monoclinic C2ILaO6 (space group C2/c) / r2SCAN meta-GGA / volume: 15.2 Å³ per atom
TiCoNi2H (space group P4/mmm) / r2SCAN meta-GGA / volume: 9.4 Å³ per atom